At the MACE-MPA-0 (machine-learned potential) level, Mg6NAsBi2 (Fm-3m) shows a unit cell volume of 851.3 Å³, a number of atoms in the cell of 40 and a volume per atom of 21.28 Å³.

According to r2SCAN meta-GGA, AlGe3N5 (Pna2_1) has a volume of the unit cell of 437.8 Å³ and a number of atoms in the cell of 36.

According to r2SCAN meta-GGA, the Ce-Fe-Al compound CeFe2Al8 (Pbam) has a unit cell volume of 716.8 Å³, a number of formula units Z of 4 and a volume per atom of 16.29 Å³.

According to DFT (PBE), the Ti-Rh-Co-Al compound TiRhCoAl (P4mm) has a cell volume V of 53.54 Å³ and a number of atoms in the cell of 4.

At the DFT (PBEsol) level, Nb6Cu5Rh (C2/m) shows a volume of the conventional unit cell (24 atoms) of 351.0 Å³.

According to DFT (PBEsol), Ca2ScC3 (calcium scandium carbide) (Immm) has a unit-cell volume of 194.7 Å³ and a number of formula units Z of 2.

At the r²SCAN+rVV10 level, Sn2GeO6 (P2_12_12_1) shows a cell volume V (Z = 4) of 393.5 Å³.

At the DFT (PBEsol) level, GaS (gallium sulfide) (I4/mmm) shows a volume of the unit cell (8 atoms) of 139.2 Å³.

According to DFT (PBEsol), Zr6C (zirconium carbide) (P-31m) has a cell volume V of 143.1 Å³ and a number of atoms in the cell of 7.

At the r²SCAN+D4 level, As2O3 (P21) shows a volume of the unit cell (Z = 2) of 169.0 Å³.

At the DFT (PBEsol) level, MgAsP (C222) shows a volume of the unit cell (24 atoms) of 537.7 Å³.

According to r2SCAN meta-GGA, AlInGa2P3As (Cm) has a unit cell volume of 354.9 Å³ and a number of formula units Z of 2.

At the r2SCAN meta-GGA level, Li4CoH6 (lithium cobalt hydride) (P4/mnc) shows a unit cell volume (22 atoms) of 182.4 Å³ and a volume per atom of 8.290 Å³.

At the DFT (PBEsol) level, Cs3SbS3 (R3m) shows a cell volume V (hexagonal axes, Z = 3) of 757.0 Å³.

At the r2SCAN meta-GGA level, the Ru-Rh-Co compound Ru2Rh2Co (Immm) shows a conventional cell volume (Z = 2) of 131.2 Å³.

According to r2SCAN meta-GGA, ScPdGe (scandium palladium germanide) (P-62m) has a unit cell volume of 153.8 Å³, a number of atoms in the cell of 9 and a volume per atom of 17.09 Å³.